TM gives tetragonal GaAl<sub>4</sub>As<sub>2</sub>Bi<sub>3</sub> in I-4m2 a unit cell volume of 554.0 Å³ and a number of atoms in the cell of 20.
DFT-PBEsol gives tetragonal LaSc<sub>2</sub>Ni intermetallic in P4/mmm a cell volume (Z = 1) of 86.93 Å³.
DFT-r2SCAN gives tetragonal Cs<sub>2</sub>MnF<sub>2</sub>Cl<sub>4</sub> in I4/mmm a conventional cell volume (Z = 2) of 499.8 Å³.
DFT-r2SCAN predicts that Mg2ZnAs2 in P3m1 has a unit cell volume (Z = 1) of 99.75 Å³ and a volume per atom of 19.95 Å³.
r²SCAN+rVV10 predicts that tetragonal magnesium cadmium lead oxide (Mg<sub>5</sub>CdPb<sub>6</sub>O<sub>12</sub>) in I4mm has a conventional cell volume of 843.2 Å³, a number of atoms in the cell of 48 and a volume per atom of 17.57 Å³.
DFT-HSE06 predicts that orthorhombic Cr<sub>2</sub>SiO<sub>4</sub> in Fddd has a volume of the unit cell of 623.8 Å³, a number of atoms in the cell of 56 and a volume per atom of 11.14 Å³.
DFT (LDA) gives triclinic InGaSb<sub>2</sub>O<sub>8</sub> in P-1 a volume of the conventional unit cell of 138.8 Å³ and a number of formula units Z of 1.
DFT-PBEsol predicts that orthorhombic tantalum hafnium silicide (Ta<sub>2</sub>HfSi<sub>6</sub>) in C222 has a cell volume of 265.5 Å³ and a number of formula units Z of 2.
DFT-r2SCAN gives monoclinic CdTcO<sub>4</sub>Br in C2/m a volume of the unit cell of 593.3 Å³ and a number of formula units Z of 4.
r²SCAN+D3(BJ) predicts that C3H9ClSn in P21/m has a unit cell volume of 323.9 Å³ and a number of formula units Z of 2.
DFT-PBEsol gives hexagonal strontium rhodium germanide (SrRh<sub>4</sub>Ge<sub>6</sub>) in P-6m2 a unit cell volume (Z = 1) of 181.4 Å³ and a volume per atom of 16.49 Å³.
DFT-r2SCAN gives hexagonal LiPtIn intermetallic in P-6m2 a unit cell volume (Z = 1) of 48.00 Å³.
DFT-r2SCAN predicts that tetragonal gallium aluminum phosphide (GaAl<sub>5</sub>P<sub>6</sub>) in P-4m2 has a unit cell volume of 245.4 Å³ and a number of atoms in the cell of 12.
DFT-r2SCAN predicts that orthorhombic BaGeO<sub>2</sub> in Cmcm has a conventional cell volume of 320.5 Å³ and a number of atoms in the cell of 16.
DFT-HSE06 gives orthorhombic Hg<sub>4</sub>ZnS<sub>4</sub>Te in Imm2 a conventional cell volume of 526.5 Å³ and a number of formula units Z of 2.
r²SCAN+rVV10 gives trigonal thallium indium protactinium bromide (TlInPaBr<sub>6</sub>) in P-31c a volume of the conventional unit cell of 695.5 Å³ and a number of formula units Z of 2.